Q: What does PET-OMat-S (machine-learned potential) give for Co12Nb3W (space group P4/mmm)?
A: The cell volume (16 atoms) is 191.5 Å³.

Q: What does DFT-PBEsol give for Sc5Al3N8 (space group P4mm)?
A: The cell volume is 163.5 Å³ and the number of formula units Z is 1.

Task: estimate the vdW-DF-C09 result for IrTiV2 (space group F-43m).
Answer: cell volume (16 atoms) 218.8 Å³

Q: What does DFT-PBEsol give for AsBePSn (space group Cc)?
A: The cell volume (Z = 4) is 330.6 Å³.